Calculated properties

We ran PBE0 on zinc-blende cadmium(II) selenide and found that its unit cell volume (8 atoms) is 231.3 Å³.
When HfB2O5 (space group Pmn21, No. 31) is calculated with DFT (r2SCAN), the volume of the conventional unit cell is 146.4 Å³ and the number of atoms in the cell is 16.
When aluminium selenide (Al2Se3) (space group R-3m, No. 166) is calculated with PET-OMat-S+D3(BJ) (machine-learned potential), the unit cell volume (hexagonal axes, 15 atoms) is 316.9 Å³.
We ran DFT (r2SCAN) on intermetallic Ru4PtGa5 (space group P4/mmm, No. 123) and found that its unit cell volume is 137.0 Å³ and its number of formula units Z is 1.
When ordered Ga0.5Al0.5As (space group P3m1, No. 156) is calculated with DFT (PBE), the cell volume V is 378.5 Å³ and the number of atoms in the cell is 16.
We ran PET-OMAD-S (machine-learned potential) on In5N2As2Sb (space group R3m, No. 160) and found that its cell volume (hexagonal axes, 30 atoms) is 708.2 Å³ and its volume per atom is 23.61 Å³.
We ran GFN1-xTB (tight binding) on CoNi3GeSi3 (space group Pm, No. 6) (remark: doubtful: it relaxed to a cell whose proportions differ from the given one's by over 8%) and found that its conventional cell volume is 106.0 Å³ and its number of formula units Z is 1.
When ordered Mg0.5Hg0.25Zn0.25S (space group I-42m, No. 121) is calculated with hybrid DFT (HSE06), the conventional cell volume (16 atoms) is 362.9 Å³.
When intermetallic Ti7Mn8Sn5 (space group I-4m2, No. 119) is calculated with DFT (r2SCAN), the volume of the unit cell is 666.8 Å³ and the number of atoms in the cell is 40.
When intermetallic YPdZn4 (space group R3m, No. 160) is calculated with hybrid DFT (HSE06), the cell volume (hexagonal axes) is 306.7 Å³ and the number of formula units Z is 3.
We ran rev-vdW-DF2 on intermetallic RuRhCdSn (space group F-43m, No. 216) and found that its unit cell volume is 262.2 Å³ and its number of atoms in the cell is 16.
When strontium calcium sulfide (SrCaS4) (space group P2/c, No. 13) is calculated with r²SCAN+rVV10, the volume of the unit cell is 292.9 Å³ and the number of formula units Z is 2.
We ran r²SCAN+U+rVV10 on MnCrI5 (space group P-1) and found that its unit cell volume is 470.3 Å³ and its number of formula units Z is 2.
When TaNbTiVO8 (space group Cm, No. 8) is calculated with DFT (PBEsol), the unit-cell volume is 305.0 Å³, the number of formula units Z is 2 and the volume per atom is 12.71 Å³.
When NdMn6Si5Ge (space group P6mm) is calculated with MACE-MPA-0 (machine-learned potential), the unit cell volume (Z = 1) is 179.7 Å³.
We ran PET-MAD-S 1.6 (machine-learned potential) on ordered Sn0.125Si0.875C (space group R3m, No. 160) and found that its unit-cell volume (hexagonal axes, 48 atoms) is 530.8 Å³ and its volume per atom is 11.06 Å³.
When YInOSe2 (space group P4/nmm) is calculated with DFT (r2SCAN), the unit cell volume (10 atoms) is 212.5 Å³.
We ran DFT (r2SCAN) on zinc diphosphide (ZnP2) (space group Pna21, No. 33) and found that its cell volume is 235.9 Å³ and its number of formula units Z is 4.
When half-Heusler LiInGe is calculated with DFT (PBEsol), the unit cell volume (Z = 4) is 249.0 Å³.
We ran AM05 on ordered Hf0.5Zr0.5Mo2 (space group F-43m, No. 216) and found that its unit cell volume (24 atoms) is 422.8 Å³.
When strontium ruthenium oxide (Sr4RuO6) (space group R-3c, No. 167) is calculated with DFT (r2SCAN), the unit cell volume (hexagonal axes) is 976.1 Å³ and the number of atoms in the cell is 66.
When ordered ScSb0.75As0.25 (space group Pm-3m, No. 221) is calculated with DFT-LDA, the volume of the conventional unit cell is 180.6 Å³ and the number of atoms in the cell is 8.
When intermetallic Pd10Au11Sn3 (space group P4mm, No. 99) is calculated with DFT (r2SCAN), the unit cell volume (24 atoms) is 401.0 Å³.
We ran MACE-MPA-0 (machine-learned potential) on cadmium magnesium tin oxide (CdMgSn2O6) (space group R3, No. 146) and found that its unit cell volume (hexagonal axes) is 375.3 Å³ and its number of formula units Z is 3.